Calculated properties

| Crystal | Symmetry | Case | Method | Calculated E_gap [eV] | measured |
|---|---|---|---|---|---|
| zinc-blende AlAs | - | +0.75% (110) biaxial strain | evGW0@r2SCAN | 2.20 | unstrained AlAs (zincblende, F-43m): band gap = 2.15 eV (300 K, indirect, excitonic gap, photoluminescence) |
| PbNb6S16 | #38 | pressure: 1 GPa | SCAN+rVV10 | 0.00 | - |